GaInAg2Te4 (space group I-4, No. 82) by r2SCAN => unit cell volume (16 atoms) 518.0 Å³, volume per atom 32.37 Å³
PbCd2SeTe2 (space group P3m1) by r2SCAN => cell volume 438.0 Å³, number of formula units Z 2, volume per atom 36.50 Å³
Cu2CaO2 (space group I-42d, No. 122) by r2SCAN => cell volume V 304.6 Å³, number of formula units Z 4
UK2O4 (space group I4/mmm, No. 139) by r2SCAN => conventional cell volume (Z = 2) 248.7 Å³, volume per atom 17.76 Å³
Ti3FeRh2 (space group P4/mmm) by PBEsol => volume of the conventional unit cell 82.61 Å³, number of atoms in the cell 6, volume per atom 13.77 Å³
Ag2Al2S3O (space group Pc) by HSE06 => cell volume V 314.7 Å³, number of formula units Z 2
Sn2InRh2 (space group P-3m1, No. 164) by r2SCAN => unit cell volume 97.05 Å³, number of formula units Z 1
Ga10NiLa2 (space group I4/mmm, No. 139) by PET-OMAD-S (machine-learned potential) => unit-cell volume (Z = 2) 484.7 Å³
hcp Fe (space group P63/mmc) by r2SCAN => unit-cell volume (2 atoms) 24.34 Å³
RePbF6 (space group R-3, No. 148) by SevenNet-l3i5 (machine-learned potential) => unit cell volume (hexagonal axes, Z = 3) 455.7 Å³
chalcopyrite ZnGeAs2 by MACE-MPA-0 (machine-learned potential) => unit cell volume 375.3 Å³, number of atoms in the cell 16, volume per atom 23.46 Å³
FeKBr3 (space group Pnma, No. 62) by r2SCAN+rVV10 => unit cell volume 538.0 Å³, number of formula units Z 4, volume per atom 26.90 Å³
PdCaF5 (space group C2/c, No. 15) by r2SCAN => unit cell volume 429.4 Å³, number of atoms in the cell 28, volume per atom 15.34 Å³
ScYK2O4 (space group R-3m, No. 166) by r2SCAN => volume of the conventional unit cell (hexagonal axes) 356.2 Å³, number of formula units Z 3
ordered InP0.5Sb0.5 (space group P3m1, No. 156) by PET-OMAD-S (machine-learned potential) => unit cell volume 119.1 Å³, number of atoms in the cell 4, volume per atom 29.77 Å³
KNpO11N3 (space group C2/c, No. 15) by r2SCAN+U => unit cell volume (64 atoms) 914.6 Å³, volume per atom 14.29 Å³
Zn2TlNaF6 (space group P4/mmm, No. 123) by r2SCAN+rVV10 => cell volume V (10 atoms) 130.6 Å³
GaBaCsCl6 (space group P312, No. 149) by PBEsol => cell volume 323.5 Å³, number of atoms in the cell 9
quadruple perovskite Mn4Cu3PrO12 by r2SCAN+U => cell volume V 390.4 Å³, number of atoms in the cell 40, volume per atom 9.760 Å³
PrFe4Bi12 (space group Immm) by PBE => volume of the conventional unit cell (Z = 2) 905.1 Å³
MnSr2LiH6 (space group R-3m, No. 166) by r2SCAN+rVV10 => conventional cell volume (hexagonal axes, Z = 6) 622.8 Å³
CdCl2-type MnCl2 by r2SCANh => unit cell volume (hexagonal axes, Z = 3) 216.2 Å³
K2C2O4 (space group P2_1/c, No. 14) by r2SCAN+rVV10 => volume of the unit cell 220.6 Å³, number of formula units Z 2
GaInS2 (space group Pmn2_1, No. 31) by PBEsol => volume of the unit cell 170.4 Å³, number of formula units Z 2
HfPbO3 (space group R3c, No. 161) by r2SCAN => unit cell volume (hexagonal axes) 427.5 Å³, number of formula units Z 6, volume per atom 14.25 Å³
Cu3PS4 (space group Pmn21) by r2SCAN+D4 => unit-cell volume (16 atoms) 270.6 Å³
α-TeO2 by WC => unit cell volume (Z = 4) 172.8 Å³
Cu3ScY2O6 (space group C2/m, No. 12) by r2SCAN => unit cell volume (24 atoms) 345.7 Å³
AlScO3 (space group R3c, No. 161) by r2SCAN+D3(BJ)-ATM => unit-cell volume (hexagonal axes, 30 atoms) 290.6 Å³, volume per atom 9.687 Å³
Ta8KCs15I48 (space group F-43m, No. 216) by r2SCAN+rVV10 => unit cell volume 12050 Å³, number of formula units Z 4
AlTe (space group R-3m, No. 166) by r2SCAN+rVV10 => unit-cell volume (hexagonal axes, Z = 6) 376.4 Å³, volume per atom 31.37 Å³
anti-Ruddlesden-Popper Ca4Sb2O (space group I4/mmm) by PBE => conventional cell volume (14 atoms) 363.5 Å³